DFT results

According to r²SCAN+rVV10, amorphous Sn0.68Zn0.32O1.68 (remark: a learned potential made the glass) has a Cahill-Pohl minimum thermal conductivity at 300 K of 0.96 W/(m K), a Cahill-Pohl minimum thermal conductivity at high temperature of 1.1 W/(m K), a longitudinal speed of sound of 5.19 km/s and a transverse speed of sound of 2.66 km/s.
At the r2SCAN level, Yb2Ni3B6 (space group Cmmm) shows an electrons per atom (filled shells, Yb 5d) of 2.0, a band centre from the Fermi level (filled shells, Yb 5d) of -4.59 eV, an electrons per atom (filled shells, Yb 4f) of 13.5, a band centre from the Fermi level (filled shells, Yb 4f) of -0.91 eV, an electrons per atom (filled shells, Ni 3d) of 8.7 and a band centre from the Fermi level (filled shells, Ni 3d) of -2.57 eV.
At the r2SCAN level, HfZn (space group Pm-3m) shows a shear modulus of 55.1 GPa, a Young's modulus of 144 GPa, a Poisson ratio of 0.31, a density of 11.5 g/cm³, a hydrostatic bulk modulus of 126 GPa and a universal anisotropy index of 2.0.
At the r2SCAN level, CuZn2In (space group P2_1/m) shows a reflectance (450 nm) of 82 %, a reflectance (550 nm) of 83 %, a reflectance (633 nm) of 79 % and a reflectance (650 nm) of 79 %.